DFT results

We ran r2SCAN on RhGeS (P21/c) and found that its volume of the conventional unit cell (12 atoms) is 197.5 Å³ and its volume per atom is 16.46 Å³.
When BaVI4 (P2/m) is calculated with PET-OMat-S+D3(BJ) (machine-learned potential), the volume of the conventional unit cell is 236.7 Å³, the number of formula units Z is 1 and the volume per atom is 39.45 Å³.
When Hf4N (No. 53) is calculated with r2SCAN, the cell volume V (10 atoms) is 184.5 Å³.
When MoCrB8 (No. 10) is calculated with PBE, the volume of the unit cell (Z = 1) is 79.90 Å³.